Computed values

Al₃N₇OP₂Si (space group No. 6)
functional: r2SCAN
unit-cell volume (Z = 1): 150.6 Å³

Ag₃Au₂Zn₂ (space group No. 71)
functional: r2SCAN
unit-cell volume (Z = 2): 233.5 Å³

CoLa₂RhSi₆ (space group No. 38)
functional: MACE-MPA-0 (machine-learned potential)
unit-cell volume: 352.7 Å³
number of formula units Z: 2
volume per atom: 17.64 Å³

Ba4ZrO6 (space group I4/mmm)
functional: r2SCAN
unit-cell volume (22 atoms): 414.9 Å³